Task: estimate the DFT (PBE) result for rock-salt CsBr [Fm-3m].
Answer: unit cell volume 402.2 Å³ and number of atoms in the cell 8

Q: What does DFT (PBE) give for Sn₄As₃ [R-3m]?
A: The cell volume (hexagonal axes, 21 atoms) is 549.1 Å³.

Task: estimate the PW91 result for LiBC [P6₃/mmc].
Answer: cell volume V (6 atoms) 46.34 Å³

Q: What does HSEsol give for ScAgCuAl [F-43m]?
A: The volume of the conventional unit cell is 255.8 Å³ and the number of atoms in the cell is 16.

Q: What does DFT (PBEsol) give for HfTiW₂Mo₂ [Imm2]?
A: The unit cell volume is 206.1 Å³ and the number of formula units Z is 2.

Q: What does DFT (PBE) give for Sc₅B₄N₃ [P-3m1]?
A: The unit cell volume (12 atoms) is 129.1 Å³.

Task: estimate the r2SCAN meta-GGA result for Sc2Te [Pnma].
Answer: cell volume (Z = 12) 853.6 Å³ and volume per atom 23.71 Å³

Q: What does DFT (PBEsol) give for Li₆TaBiO₈ [Fmm2]?
A: The volume of the unit cell (128 atoms) is 1248 Å³.